Computed values

compound; symmetry; theory; result
Cs2TiBrI2Cl3; Cm; DFT (LDA); volume of the unit cell (Z = 2) 571.7 Å³
A15 Nb3Si; -; DFT-r2SCAN; "volume of the unit cell 132.5 Å³; number of formula units Z 2"